According to PBEsol+DMFT, a thin film exposing the (10-10) face of Pd2LaMgGe2 (about 8 Å thick, orientation given in the ordered crystal's axes, with silver in place of the outermost palladium) has a Sommerfeld coefficient γ of 10.038 mJ/(mol K²). According to PBEsol+DMFT, Ti2HfB4 (space group Immm, no. 71) has a Sommerfeld coefficient γ of 5.313 mJ/(mol K²). According to PBEsol+DMFT, NbInH5 (space group Imma, no. 74) has a Sommerfeld coefficient γ of 10.374 mJ/(mol K²). At the PBEsol+DMFT level, Al3RuTa2 (space group R-3m, no. 166) shows a Sommerfeld coefficient γ of 11.448 mJ/(mol K²). At the PBEsol+DMFT level, Ti4GeC2Sb (space group P-6m2, no. 187) shows a Sommerfeld coefficient γ of 11.016 mJ/(mol K²). According to PBEsol+DMFT, MgRu2CoC (space group P4/mmm) has a Sommerfeld coefficient γ of 19.680 mJ/(mol K²). At the PBEsol+DMFT level, CoMoTiHf (space group P4mm, no. 99) (cell parameters taken from HfTiMoPt) shows a Sommerfeld coefficient γ of 14.016 mJ/(mol K²). At the PBEsol+DMFT level, AlCuCoRu (space group P4mm, no. 99) (sheared by +6.75% between the [001] and [110] axes) shows a Sommerfeld coefficient γ of 19.332 mJ/(mol K²). According to PBEsol+DMFT, AlCu2Co2 (space group I4/mmm, no. 139) has a Sommerfeld coefficient γ of 27.815 mJ/(mol K²). According to PBEsol+DMFT, Ru9CrV2 (space group P4/mmm, no. 123) has a Sommerfeld coefficient γ of 41.00 mJ/(mol K²). At the PBEsol+DMFT level, the (0001) surface of Rh7Pt2 (space group P-31m) (6.6 Å film) shows a Sommerfeld coefficient γ of 46.143 mJ/(mol K²). According to PBEsol+DMFT, LaYMn2Co2P4 (space group C222) has a Sommerfeld coefficient γ of 14.28 mJ/(mol K²). At the PBEsol+DMFT level, the (001) surface of SrCuS2 (space group Cmcm) (6.8 Å film) shows a Sommerfeld coefficient γ of 17.692 mJ/(mol K²). According to PBEsol+DMFT, the (0001) surface of Ti2Mo5 (space group R-3m) (12.7 Å film) has a Sommerfeld coefficient γ of 20.937 mJ/(mol K²). At the PBEsol+DMFT level, V3S4Se2 (space group P3m1, no. 156) (cell parameters taken from Sn3S4Se2) shows a Sommerfeld coefficient γ of 197.46 mJ/(mol K²). According to PBEsol+DMFT, the (001) surface of Pt5Ni4 (space group C2/m) (15.1 Å film) has a Sommerfeld coefficient γ of 64.224 mJ/(mol K²). At the PBEsol+DMFT level, vanadium(IV) sulfide (VS2) (space group R3m, no. 160) (-2.4% [1-100] uniaxial strain) shows a Sommerfeld coefficient γ of 10.824 mJ/(mol K²). According to PBEsol+DMFT, the (10-10) surface of VMoP2 (space group P-3m1) (8.1 Å film) has a Sommerfeld coefficient γ of 11.264 mJ/(mol K²). According to PBEsol+DMFT, SnFe2La (space group P63/mmc, no. 194) (cell parameters taken from LaFe2Ge) has a Sommerfeld coefficient γ of 68.04 mJ/(mol K²). According to PBEsol+DMFT, Co8AgNiPt2 (space group P2/m, no. 10) (-1% [010] uniaxial strain) has a Sommerfeld coefficient γ of 256.0 mJ/(mol K²). According to PBEsol+DMFT, Co8N (space group Fm-3m, no. 225) has a Sommerfeld coefficient γ of 158.94 mJ/(mol K²). At the PBEsol+DMFT level, MoCr2Nb2Ta (space group Cmmm, no. 65) shows a Sommerfeld coefficient γ of 13.302 mJ/(mol K²). According to PBEsol+DMFT, NbPS (space group Immm) has a Sommerfeld coefficient γ of 3.816 mJ/(mol K²). According to PBEsol+DMFT, IrCo2AgAl4 (space group R-3m) (on the lattice of IrCo2NiAl4) has a Sommerfeld coefficient γ of 18.128 mJ/(mol K²). At the PBEsol+DMFT level, Pd3Rh2 (space group I4/mmm, no. 139) (cell parameters taken from Rh2Ni3) shows a Sommerfeld coefficient γ of 18.330 mJ/(mol K²). At the PBEsol+DMFT level, the (001) surface of PtRh (space group P4/nmm, no. 129) (thickness t = 7.7 Å) shows a Sommerfeld coefficient γ of 7.750 mJ/(mol K²). According to PBEsol+DMFT, the (110) surface of Mn3MoTi2 (space group P4/mmm, no. 123) (thickness t = 4.2 Å) has a Sommerfeld coefficient γ of 70.32 mJ/(mol K²). At the PBEsol+DMFT level, a thin film exposing the (001) face of NiPd2 (film thickness ~12 Å, {110}-oriented with respect to the parent cubic axes, Pt in place of the outermost Pd) shows a Sommerfeld coefficient γ of 27.597 mJ/(mol K²). According to PBEsol+DMFT, Co2RuV (space group P4/mmm, no. 123) has a Sommerfeld coefficient γ of 14.548 mJ/(mol K²). At the PBEsol+DMFT level, Co5Al3 (space group Im-3m) shows a Sommerfeld coefficient γ of 191.92 mJ/(mol K²). At the PBEsol+DMFT level, RhCaO (space group P42/mmc, no. 131) shows a Sommerfeld coefficient γ of 12.492 mJ/(mol K²). According to PBEsol+DMFT, MoZnO2 (space group R-3m) has a Sommerfeld coefficient γ of 4.448 mJ/(mol K²).